Crystal & Space group & Method & Result \\
\hline
Cd3HgS4 & P3m1 & Stillinger-Weber (force field) & unit cell volume 199.3 Å³; number of formula units Z 1 \\
Ta2NbSi2 & P4/mbm & HSE06 & unit cell volume (Z = 2) 156.5 Å³ \\
fcc argon & - & r2SCAN+D3(BJ)-ATM & unit cell volume (4 atoms) 149.3 Å³; volume per atom 37.33 Å³ \\
Ti3MoAl4 & C2 & BEEF-vdW & unit cell volume 255.3 Å³; number of formula units Z 2 \\
NaC2O2 & C2/m & OFR2 & unit cell volume (Z = 4) 251.4 Å³ \\
Ba2HOI & C2/m & r2SCAN+rVV10 & unit cell volume (Z = 4) 561.6 Å³ \\
ScCoAl & Amm2 & r2SCAN & unit cell volume (24 atoms) 373.2 Å³ \\
zirconia & Pca21 & rigid-ion Morse (force field) & unit cell volume 137.0 Å³; number of atoms in the cell 12 \\
tetragonal TlInTe2 & I4/mcm & BLYP & unit cell volume (Z = 4) 619.6 Å³ \\
Al2Mo & P4/mmm & PW91 & unit cell volume 58.26 Å³; number of formula units Z 1; volume per atom 19.42 Å³ \\
La2Pd6In & P-3m1 & r2SCAN & unit cell volume 180.7 Å³; number of atoms in the cell 9 \\
HgNpSnI6 & P312 & r2SCAN+rVV10 & unit cell volume (Z = 1) 405.3 Å³; volume per atom 45.03 Å³ \\
ilmenite-type MgSnO3 & R-3 & LDA & unit cell volume (hexagonal axes, 30 atoms) 328.2 Å³; volume per atom 10.94 Å³ \\
Cs3TeO4I & P3m1 & r2SCAN & unit cell volume (Z = 1) 308.5 Å³ \\
Sr8MgIn2 & Immm & r2SCAN & unit cell volume 921.1 Å³; number of atoms in the cell 22 \\
Mg2Nb3VN6 & P63/mcm & r2SCAN & unit cell volume 239.8 Å³; number of atoms in the cell 24 \\
Cu3S2 & R-3m & PBEsol & unit cell volume (hexagonal axes) 453.6 Å³; number of formula units Z 6 \\
Na3Sr3GaP4 & P63mc & r2SCAN+rVV10 & unit cell volume 555.1 Å³; number of atoms in the cell 22; volume per atom 25.23 Å³ \\
BaNi3 & R-3m & PBEsol & unit cell volume (hexagonal axes, Z = 3) 224.1 Å³; volume per atom 18.67 Å³ \\
KCu4AuS2 & P4/mmm & r2SCAN & unit cell volume (Z = 1) 147.5 Å³ \\
Mg5SnSe4Te2 & Pmm2 & PET-OMAD-S (machine-learned potential) & unit cell volume (Z = 1) 283.0 Å³; volume per atom 23.58 Å³ \\
germanium-II & - & r2SCAN+rVV10 & unit cell volume 73.76 Å³; number of atoms in the cell 4 \\
Mg2SnSiAs4 & I-4 & PET-OMAD-S (machine-learned potential) & unit cell volume 406.8 Å³; number of formula units Z 2 \\
AlB5P6 & Cm & PBE & unit cell volume (24 atoms) 314.7 Å³ \\
niobium diantimonide & C2/m & PBE & unit cell volume (Z = 4) 276.4 Å³ \\
Ag2Pd14Te9 & I4/m & PBEsol & unit cell volume (50 atoms) 940.0 Å³ \\
Fe7Mn & P-6m2 & MACE-MPA-0 (machine-learned potential) & unit cell volume 81.38 Å³; number of formula units Z 1; volume per atom 10.17 Å³ \\
Ni3Ga4 & C2/m & PBEsol & unit cell volume 196.6 Å³; number of atoms in the cell 14 \\
LiY4Sn4 & P21/c & PBE & unit cell volume 488.7 Å³; number of formula units Z 2; volume per atom 27.15 Å³ \\
Fr4AlSbCl12 & P4/mmm & r2SCAN+rVV10 & unit cell volume (Z = 1) 555.1 Å³ \\
RbPdH & Cmcm & r2SCAN & unit cell volume (Z = 4) 291.1 Å³ \\
LiPtGa2 & Fm-3m & r2SCAN+rVV10 & unit cell volume 225.5 Å³; number of formula units Z 4 \\